{"compound": "amorphous Sc0.7Si0.3O1N0.43 on GaN", "method": "r2SCAN with hybrid band edges", "remark": "a learned potential made the glass", "valence band lineup (GaN measured from Sc0.7Si0.3O1N0.43) [eV]": -0.036}
{"compound": "a-La0.6Ta0.4O1.9/GaN", "method": "r2SCAN with hybrid band edges", "remark": "a learned potential made the glass", "valence band lineup (GaN measured from La0.6Ta0.4O1.9) [eV]": 0.847}
{"compound": "crystalline MoAlN2 gate electrode on a-ZrO2", "method": "r2SCAN with HSE06 band edges", "remark": "a learned potential made the glass; doubtful", "p-type Schottky barrier height [eV]": 4.257}
{"compound": "Pb(111)/ML BiOCl junction", "method": "r2SCAN+rVV10 with HSE06 band edges", "remark": "this method failed a lab check: a barrier's change between two contacts, against spectra", "p-type Schottky barrier height [eV]": 3.859}
{"compound": "Ni(111) (Fm-3m)/PbS(111) (Fm-3m) interface", "method": "r2SCAN+rVV10 with HSE06 band edges", "remark": "this method failed a lab check: a barrier's change between two metals on one substrate", "p-type Schottky barrier height [eV]": 0.142}
{"compound": "crystalline W3Al gate electrode on a-HfSiO4", "method": "r2SCAN with HSE06 band edges", "remark": "a learned potential made the glass; doubtful", "p-type Schottky barrier height [eV]": 4.126}
{"compound": "largely disordered Ba3Ru gate electrode on a-Al2O3, with 4.5 O/nm² at the interface", "method": "r2SCAN with HSE06 band edges", "remark": "a learned potential made the glass; doubtful", "p-type Schottky barrier height [eV]": 5.291}
{"compound": "crystalline Zr3AlC4 gate electrode on a-Al2O3, with 2 O/nm² at the interface", "method": "r2SCAN with HSE06 band edges", "remark": "a learned potential made the glass; doubtful", "p-type Schottky barrier height [eV]": 4.829}
{"compound": "a-Si3N2O3/Si(001)", "method": "r2SCAN with HSE06 band edges", "remark": "this method missed its lab check", "valence band lineup (Si measured from Si3N2O3) [eV]": 2.57, "CBM of Si3N2O3 above the VBM of Si [eV]": 3.01}
{"compound": "a-Si0.8Al0.2O1.9/GaN", "method": "r2SCAN with hybrid band edges", "remark": "a learned potential made the glass", "valence band lineup (GaN measured from Si0.8Al0.2O1.9) [eV]": 2.135}
{"compound": "crystalline TiW gate electrode on a-HfO2", "method": "r2SCAN with HSE06 band edges", "remark": "a learned potential made the glass; doubtful", "p-type Schottky barrier height [eV]": 4.208}
{"compound": "a-Al0.9Ca0.1O1.45/GaN", "method": "r2SCAN with hybrid band edges", "remark": "a learned potential made the glass", "valence band lineup (GaN measured from Al0.9Ca0.1O1.45) [eV]": 1.694}
{"compound": "crystalline MoZn gate electrode on a-HfO2, with 4.5 O/nm² at the interface", "method": "r2SCAN with HSE06 band edges", "remark": "a learned potential made the glass; doubtful", "p-type Schottky barrier height [eV]": 3.263}
{"compound": "largely disordered ReSc gate electrode on a-ZrO2, with 2 O/nm² at the interface", "method": "r2SCAN with HSE06 band edges", "remark": "a learned potential made the glass; doubtful", "p-type Schottky barrier height [eV]": 4.164}
{"compound": "crystalline TaTiN2 gate electrode on a-ZrO2, with 4.5 O/nm² at the interface", "method": "r2SCAN with HSE06 band edges", "remark": "a learned potential made the glass; doubtful", "p-type Schottky barrier height [eV]": 3.579}
{"compound": "crystalline AuPt gate electrode on a-HfO2, with 4.5 O/nm² at the interface", "method": "r2SCAN with HSE06 band edges", "remark": "a learned potential made the glass; doubtful", "p-type Schottky barrier height [eV]": 1.596}